Calculated properties

Q: What does DFT-r2SCAN give for EuAu5Ga [I-4m2, No. 119]?
A: The energy above hull is 5 meV/atom, the cohesive energy is 3.63 eV/atom, the states at Fermi level is 0.41 per eV per atom, the unenhanced Sommerfeld coefficient is 6.79 mJ/(mol K²), the density is 14.68 g/cm³ and the formation energy with spin-orbit coupling is -0.471 eV/atom.

Task: estimate the DFT-r2SCAN result for SrNiGa3 [I4mm, No. 107].
Answer: energy above hull 69 meV/atom, cohesive energy 3.45 eV/atom, states at Fermi level 0.48 per eV per atom, unenhanced Sommerfeld coefficient 5.60 mJ/(mol K²) and density 6.17 g/cm³

Task: estimate the DFT-r2SCAN result for SrPd2Ge2 [P4/nmm, No. 129].
Answer: energy above hull 21 meV/atom, cohesive energy 4.26 eV/atom, states at Fermi level 0.46 per eV per atom, unenhanced Sommerfeld coefficient 5.35 mJ/(mol K²) and density 7.47 g/cm³

Q: What does DFT-r2SCAN give for Ti3Ru4Zn [R-3m, No. 166]?
A: The energy above hull is 4 meV/atom, the cohesive energy is 5.74 eV/atom, the states at Fermi level is 0.59 per eV per atom, the unenhanced Sommerfeld coefficient is 11.12 mJ/(mol K²) and the density is 9.04 g/cm³.